Computed values

[r²SCAN+rVV10] RbAuSe2 in Cmcm: calculated band gap = 0.9 eV